Calculated properties

compound  symmetry  case  functional  remark  result
CuHf2LaN4  Cmcm, orthorhombic  Al-on-Hf substitution (Al_Hf), in equilibrium with the competing phases the host would decompose into  r2SCAN with HSE06 band edges  -  formation energy ΔEf with the Fermi level at the center of the bandgap 2.62 eV
CuFeO8P2  P2_1/m, monoclinic  -  r2SCAN+U  -  E above hull 90 meV/atom; crystal density 3.56 g cm⁻³
CrLa6S14Sn2  P1, triclinic  -  r2SCAN shifted to the HSE06 gap  -  refractive index in the long-wavelength limit 2.46; electronic dielectric constant 6.04; 589 nm refractive index 2.63; Δn (long-wavelength limit) 0.037; optical anisotropy Δn (589 nm) 0.107; optical absorption edge at 1 μm⁻¹ (direct transitions only) 2.27 eV
BiCl8Co2Cs  R-3, rhombohedral  -  DFT-HSE06  -  calculated electronic band gap 4.08 eV
CaCl6Fe2  C2/m, monoclinic  -  r2SCAN+U+rVV10  -  in-plane electron mass 2.5 m_e; density-of-states mass of conduction electrons 4.5 m_e; effective density of states in the conduction band at room temperature 2.4e+20 cm⁻³; energy offset of the next same-spin conduction band 0.19 eV; hole effective mass mp* 7.2 m_e; effective hole mass in the layer plane 4.8 m_e
YPtAl4Ge2  R-3m  -  DFT-r2SCAN  -  nearest-neighbour bond length d(Pt–Al) 2.51 Å; nearest-neighbour bond length d(Al–Ge) 2.58 Å; nearest-neighbour bond length d(Y–Ge) 2.96 Å
Ag2Cd4ClS7Tl2  P1, triclinic  middle dopant pair  r2SCAN+D4  doubtful: it includes the strain energy of another functional's geometry  pairwise interaction energy ΔE_int (positive = repulsive) -1.209 eV
InScSe3Zn  P2_1/m, monoclinic  (100) facet, 14.6 Å thin film  sX-LDA  -  calculated smallest direct gap 1.878 eV
BiCa2Rh2  C2/c, monoclinic  -  DFT-r2SCAN  -  ε″ (interband, 3 eV) 9.0; ε″ (interband, 5 eV) 5.9
Fe6Ge4Zr  R-3m, rhombohedral  (10-11) facet, top layer half a plane of Zr, then Fe  DFT-r2SCAN  -  azimuthally averaged tensile surface stress 1.2 N/m
Cu2Mg3P4Zn2  P-3m1, trigonal  (0001) facet, top layer Zn, then P  DFT-r2SCAN  -  displacement of surface zinc atoms away from the middle of the slab -0.27 Å
Y3MgRhIr2Sn2  Amm2  -  DFT-r2SCAN  -  D(EF) with spin-orbit interaction 0.49 per eV per atom
BaCuSb  P6_3/mmc, hexagonal  -  r2SCAN+rVV10  -  calculated electronic band gap 0.00 eV
Co2CuFe3Ir2  P4/mmm, tetragonal  superlattice period 2 + 2  MACE-MPA-0 (machine-learned potential)  -  Hill shear modulus 51.11 GPa; Hill-averaged Young's modulus 141.3 GPa; second-order elastic constant C11 324.3 GPa; second-order elastic constant C12 76.19 GPa; second-order elastic constant C13 200.2 GPa; second-order elastic constant C33 206.0 GPa
amorphous SiO2/HfO2 with an oxide layer of 75% Tm and 25% Pa  -  -  DFT-r2SCAN  a learned potential made the glass  ΔVth -0.113 V; added thickness 2.68 Å; energy per cation relative to the crystalline oxide 0.146 eV
Ca2CoFe2N3  C2/m  -  DFT-r2SCAN  -  crystal density 4.11 g cm⁻³; formation energy ΔEcp relative to the most competing phases 99 meV/atom; cohesive energy 4.64 eV/atom
Sr3ScHf2O9  P-3m1  -  DFT-r2SCAN  -  ρ × λ (worst axis) 56.0 ×10⁻¹⁶ Ω m²; transport spin polarization Pt -99 %
Ge4Ir2La  Pnma, orthorhombic  -  DFT-r2SCAN  -  electric field gradient (EFG) Vzz at lanthanum nuclei 4.78 ×10²¹ V/m²; La-site field-gradient asymmetry parameter 0.47; La quadrupolar coupling magnitude 23.8 MHz; frequency of the uppermost La NQR line 4.99 MHz
Fm-3m Al(111) on Pm-3m TbHg(110)  -  -  r2SCAN+rVV10  -  work of interfacial separation 1.97 J m⁻²; shortest nearest-neighbour distance across the interface 2.73 Å; contact potential difference Φ(film) − Φ(substrate) 0.344 eV
AgAuScY  P4mm, tetragonal  -  DFT-r2SCAN  -  ε″ (interband, 0.5 eV) 86; ε″ (interband, 0.75 eV) 48; ε″ (interband, 1 eV) 19; ε″ (interband, 1.25 eV) 9.7; ε″ (interband, 1.5 eV) 8.1; ε″ (interband, 2 eV) 7.0
IrNbZn  P-62m, hexagonal  -  DFT-r2SCAN  -  ε″ (interband, 0.5 eV) 53; ε″ (interband, 0.75 eV) 35; ε″ (interband, 1 eV) 17; ε″ (interband, 1.25 eV) 19; ε″ (interband, 1.5 eV) 30; ε″ (interband, 2 eV) 29
KZr(HPO4)(PO4)  P2/c  H vacancy  r2SCAN with HSE06 band edges  -  (+/0) donor level above the valence band 1.07 eV; (+/0) donor level below the conduction band 5.11 eV; (0/−) acceptor level above the valence band 1.62 eV; (0/−) acceptor level below the conduction band 4.56 eV
Cs2F6KTl  Fm-3m, cubic  (100) facet  r2SCAN+rVV10  -  specific surface energy 0.42 J m⁻²
MgRhSn2Sr  P4/nmm, tetragonal  -  DFT-r2SCAN  -  CIE 1976 lightness 77; CIE 1976 a* coordinate -7; b* value 6; chroma (C*ab) 9